Calculated properties

hexagonal Pt-Tl compound PtTl [P6₃/mmc, no. 194]
functional: r2SCAN+rVV10
net magnetization: 0.00 μ_B/atom

triclinic C₃₀H₂₂Cl₄CuN₈O₄ [P1̄, no. 2]
functional: r2SCAN+rVV10
44 component of the elastic stiffness tensor in Voigt notation: 7.7 GPa
55 component of the elastic stiffness tensor in Voigt notation: 9.0 GPa
66 component of the elastic stiffness tensor in Voigt notation: 13.3 GPa
14 component of the elastic stiffness tensor in Voigt notation: -1.8 GPa
15 component of the elastic stiffness tensor in Voigt notation: 0.1 GPa
16 component of the elastic stiffness tensor in Voigt notation: -2.7 GPa